Simulation summary

ZrTiNb$_2$ [P4mm] by r2SCAN → D(E$_F$) 1.33 per eV per atom
CaPt$_4$Ga$_2$ [P4$_2$/mnm] by r2SCAN → average net Bader charge per Ca atom 1.46 e, average net Bader charge per Pt atom -0.69 e, average net Bader charge per Ga atom 0.65 e
BaPdLiIn [R3m] by PBEsol (remark: without LO-TO splitting) → highest-frequency Γ mode without LO–TO splitting 385 1/cm
Ba$_5$Al$_3$F$_{19}$ [I4/m] by r2SCAN → c-axis hole effective mass 18 m₀
La$_8$Ni$_3$CoO$_{16}$ [P2/m], native O interstitial by r2SCAN+U → change in cell volume induced by one extra oxygen atom 10.7 Å³, change in total magnetic moment of the cell on adding one O atom 0.00 Bohr magnetons, abs(ΔV) for one added O atom 10.7 Å³
Ta$_2$Ru$_3$Zn [P4/mmm] by r2SCAN → R at λ = 450 nm 54 %, R at λ = 550 nm 55 %, R at λ = 633 nm 56 %, R at λ = 650 nm 56 %
Dy2OS2 [Pnma], at 600 K by r2SCAN → a-axis lattice thermal conductivity of a single 100 nm grain 0.83 W/(m·K), grain-interior phonon thermal conductivity parallel to b at 100 nm grain size 2.9 W/(m·K), intragranular κ$_{lat}$ along the c axis (grain size 100 nm) 1.3 W/(m·K)
CrTa$_2$O$_6$ [C2/m] by r2SCAN+U → energy above the ground-state hull 72 meV atom⁻¹, crystal density 7.55 g/cm3, SOC-corrected formation energy -2.859 eV atom⁻¹
Co$_2$AuZn$_3$ [Cmmm] by r2SCAN + SOC → magnetocrystalline anisotropy (MCA) 0.050 meV per magnetic atom, hardness parameter κ 1.14, BH_max limit 39 kJ/m³, spin magnetization 0.44 T
MnRu$_2$Li [R$\bar{3}$m], under 6 GPa by PBEsol → mean atomic volume 11.5 Å3/atom
Sr(AsF6)F [P-1] by r2SCAN → density of states effective mass for electrons 1.0 m₀, effective density of states for electrons at T = 300 K 2.5e+19 cm⁻³, energy offset of the second conduction band from the first 0.72 eV, m$_h$ 3.2 m₀, hole DOS effective mass 11 m₀, N$_V$ (300 K) 8.7e+20 cm⁻³
(110)-oriented Ag$_2$CdSiS$_4$ surface [Pc] by r2SCAN → surface energy 0.30 J/m^2